1. B1 LaSb: DFT-r2SCAN shear modulus 33 GPa, Young's modulus 82 GPa
2. SrAu5In (space group I-4m2): DFT-r2SCAN absorption of a small sphere in water (400 to 700 nm) 23 μm²/μm³, absorption of a small sphere in water (700 to 1350 nm) 4.3 μm²/μm³